DFT results

Formula	Space group	Theory	Result
MgYAgAu	I4/mmm	HSE12s	volume of the conventional unit cell (16 atoms) 337.0 Å³; volume per atom 21.06 Å³
Na₂O	P6₃/mmc	GGA-PBE	volume of the conventional unit cell (6 atoms) 82.14 Å³